TaNbC2 (P-6m2) was studied in r2SCAN, where its volume of the unit cell equals 52.40 Å³, its number of atoms in the cell equals 4 and its volume per atom equals 13.10 Å³.
Ba2YAgO4 (P4/mmm) was studied in PBEsol, where its volume of the unit cell equals 157.5 Å³ and its number of formula units Z equals 1.
strontium metatantalate (SrTa2O6) (P4/mmm) was studied in r2SCAN, where its volume of the unit cell equals 123.9 Å³, its number of formula units Z equals 1 and its volume per atom equals 13.77 Å³.
ZrRu2Si (Fm-3m) was studied in MS-B86bl, where its volume of the unit cell equals 235.8 Å³ and its number of formula units Z equals 4.